- orthorhombic PdGe2 (Cmce), +4.5% [001] uniaxial strain: PBEsol mean atomic volume 17.3 A^3/atom